Calculated properties

Q: What does DFT-r2SCAN give for LaYPtCu (Amm2)?
A: The principal EFG component Vzz at the Cu site is 4.89 ×10²¹ V/m², the asymmetry parameter η of the Cu EFG tensor is 0.14, the abs(CQ) for Cu is 26.0 MHz and the highest ν_NQR(Cu) is 13.0 MHz.